Computed values

zinc-blende ZnS, valence-band holes by PBEsol on HSE06 bands+SOC (remark: The power factor isn't converged with the carriers' mesh of wavevectors) -> 300 K drift mobility 48 cm²/(V s), weighted mobility μw at 300 K 85 cm²/(V s), diffusivity at 300 K 1.2 cm²/s, carrier momentum relaxation time τm at T = 300 K 24 fs, percentage of resistivity due to acoustic-phonon scattering, rounded to the nearest 5 percent 10, transport effective mass at 300 K 0.88 m0
hexagonal molybdenum ditelluride, n-type conduction by PBEsol on HSE06 bands+SOC -> 300 K drift mobility 140 cm²/(V s), weighted mobility μw at 300 K 340 cm²/(V s), diffusivity at 300 K 3.6 cm²/s, carrier momentum relaxation time τm at T = 300 K 43 fs, percentage of resistivity due to acoustic-phonon scattering, rounded to the nearest 5 percent 25, transport effective mass at 300 K 0.53 m0
zinc metagermanate ilmenite, n-type conduction by PBEsol on HSE06 bands -> 300 K charge-carrier drift mobility parallel to the a-axis 290 cm²/(V s), carrier drift mobility in the c direction at 300 K 210 cm²/(V s)
ordered In0.875Ga0.125P (F-43m), n-type conduction by PBEsol on HSE06 bands -> 300 K drift mobility 4000 cm²/(V s), weighted mobility μw at 300 K 130 cm²/(V s), diffusivity at 300 K 100 cm²/s, carrier momentum relaxation time τm at T = 300 K 250 fs, percentage of resistivity due to acoustic-phonon scattering, rounded to the nearest 5 percent 0.00, transport effective mass at 300 K 0.11 m0